Calculated properties

Formula; Space group; Case; Method; Result
Ga4AlBN6; R3, No. 146; under uniaxial strain of -1% in the [0001] direction; hybrid DFT (HSE06); calculated Eg^dir 4.169 eV
Ga2Se2Te; I4_1md, No. 109; (100) in-plane biaxial strain of +0.5%; hybrid DFT (HSE06); "calculated Eg^dir 2.636 eV; directionally averaged hole effective mass (harmonic mean) 0.501 m0; E(ε) − E(0) 0.133 meV/atom; half-trace of the in-plane stress tensor (compression negative) 0.265 GPa"
HfPt4S4Se6; C2/m; sheet, 1 layer; N12; calculated Eg^dir 1.265 eV
Hf2ZrTiO8; I-42m, No. 121; -; DFT (r2SCAN); calculated Eg^dir 4.000 eV
Mg2C3; C2/m, No. 12; -; HISS; calculated Eg^dir 3.485 eV
Y6ScInN8; P2/m, No. 10; -; GW (G₀W₀@HSE06); "calculated Eg^dir 1.461 eV; optical transition energy (median) 6.148 eV"
In5GaN6; P3m1, No. 156; -; B3PW91; calculated Eg^dir 1.192 eV
In7GaSe5S3; P3m1, No. 156; at 4.5 GPa; r2SCAN+D3(BJ); calculated Eg^dir 0.956 eV